| crystal | space group | functional | unit cell volume (20 atoms) [Å³] |
|---|---|---|---|
| Yb2MgReO6 | No. 14 | r2SCAN | 228.2 |